Computed values

Compound & Symmetry & Case & Functional & Remark & Result \\
\hline
GaAs & - & pair made of a sulfur atom occupying an arsenic lattice site and a selenium atom occupying an arsenic lattice site (SAs–SeAs) & HSE06 & - & E_bind (positive if bound) for Fermi level at the valence band maximum -0.28 eV; E_bind (positive if bound) for Fermi level in the middle of the gap -0.28 eV \\
Ba4Sb3 & I-43d & - & r²SCAN+rVV10 & metallic, and in good metals electrons carry most of the heat & K/μ 1.98; longitudinal sound velocity 3.10 km/s; sound velocity v_T (shear mode) 1.71 km/s; average sound speed v_avg 1.90 km/s; Debye characteristic temperature 165 K; theoretical minimum κ_L 0.31 W/m·K \\
ScHfRh2 & Fm-3m & - & r²SCAN & - & formation energy from the elements -1.0 eV per atom \\
I-4m2 KGa3(112) on Fm-3m MgSe(100) & - & - & r²SCAN+rVV10 & - & separation work 0.358 J/m^2; d_min (film–substrate) 2.46 Å; interface dipole -0.0582 eV \\